- NiAl2S4 in Imma: r2SCAN meta-GGA net moment per formula unit 0.00 μB
- VRuLaSi₂ in I-4m2: AM05 (remark: another spin order may be lower) total magnetic moment 0.61 μB per formula unit
- GaPdMn₂ in I4/mmm: r2SCAN meta-GGA (remark: the magnetic order is undecided) total spin moment 2.94 μB/formula unit
- Rh₄VTi₃ in I4/mmm: r2SCAN meta-GGA (remark: another spin order may be lower) net magnetic moment 2.67 μB per formula unit
- Mo₆NbS₈ in P1: DFT (PBEsol) net magnetic moment 0.00 μB per formula unit
- PtTe in R-3m: r2SCAN+D4 total spin moment per formula unit 0.00 μB
- BeSiB₂N₄ in I-4: r2SCAN meta-GGA net magnetic moment 0.00 μB/formula unit
- Fe₂VSi in F-43m: rMS-RPBEl (remark: doubtful; another spin order may be lower) total spin moment per formula unit 2.39 μB
- AgBiS2 in Pnma: r2SCAN+rVV10 net magnetic moment 0.00 μB per formula unit
- LiFeCr4O8 in F-43m: r2SCAN+U (remark: the magnetic order is undecided) total spin moment 1.00 μB per formula unit
- Fe₂CaSrO₄ in I4/mmm: r2SCAN+SOC (remark: other calculations of this phase find no net moment) total spin moment 7.30 μB per formula unit
- InTl₂Br₃ in Cmcm: r2SCAN+rVV10 magnetic moment 0.00 μB per formula unit
- vanadium disulfide in Cmcm: rVV10 (remark: another spin order may be lower) total magnetic moment per formula unit 0.83 μB
- Na3CeBr6 in R3: r2SCAN+U total spin moment 1.0 μB per formula unit
- V₆CuO₁₅ in P1: r2SCAN+U (remark: the magnetic order is undecided) total magnetic moment per formula unit 1.00 μB
- AgFe2GaTe4 in Fmm2: DFT (PBEsol) (remark: not the ground state) total spin moment per formula unit 6.77 μB
- Sn2Ge2ClF7 in C2: r2SCAN+rVV10 total magnetic moment 0.00 μB per formula unit
- BiB₃S₆ in P6₃/m: HSE06+D3 total spin moment per formula unit 0.00 μB
- VNb₂S₆ in C2/m: r2SCAN+rVV10 magnetic moment 0.00 μB/formula unit
- Sc₃Tl₂Te₆ in C2/m: r2SCAN meta-GGA magnetic moment 0.00 μB/formula unit
- Li10Zn2O7 in Amm2: r2SCAN meta-GGA magnetic moment 0.00 μB/formula unit
- Ga₂InZn₂As₃Te₂ in Imm2: r2SCAN+rVV10 total spin moment per formula unit 0.00 μB
- AgTaSb2S6 in Pmc21: r2SCAN+rVV10 magnetic moment 0.00 μB/formula unit
- Pd4SnAs in P21/m: r2SCAN meta-GGA total spin moment 0.00 μB/formula unit
- Bi₁₅RhY₃₂Sb₁₆ in Pm-3m: r2SCAN meta-GGA magnetic moment 0.00 μB/formula unit
- Sr₃La₂Al₂O₁₀ in I4/mmm: r2SCAN meta-GGA net magnetic moment 0.00 μB/formula unit
- Li₂CeP₂ in P4/nmm: DFT (PBEsol) (remark: another spin order may be lower) net magnetic moment 0.88 μB/formula unit
- YbBC in P-6m2: r2SCAN+rVV10 net moment per formula unit 0.00 μB
- Sr₇Na₂O₈ in P-3m1: r2SCAN+rVV10 total magnetic moment per formula unit 0.00 μB
- Zn₃La₄Sb₈ in P-4m2: r2SCAN+rVV10 magnetic moment 0.00 μB per formula unit
- ZnGa2 in P4/mmm: r2SCAN meta-GGA magnetic moment 0.00 μB per formula unit
- AcPrN₂ in Cmmm: r2SCAN meta-GGA (remark: 4f moments left out) net moment 0.00 μB/formula unit